When RbTlPuCl6 (No. 9) is calculated with r2SCAN+U, the sizes of spin moments (with spin-orbit coupling, Pu) is 3.68 μB and the net spin moment (with spin-orbit coupling) is 3.86 μB per formula unit.

When a tantalum-on-yttrium antisite defect in weberite-type Y3TaO7 (No. 20) (Wyckoff site 8c, atomic coordinates 0.23, 0.27, 0.26) is calculated with DD-RSH-CAM, the transition level above valence band (+2/0) is 4.78 eV, the transition level below conduction band (+2/0) is 1.73 eV, the transition level above valence band (0/-1) is 4.96 eV, the transition level below conduction band (0/-1) is 1.54 eV, the transition level above valence band (-1/-2) is 5.17 eV and the transition level below conduction band (-1/-2) is 1.34 eV.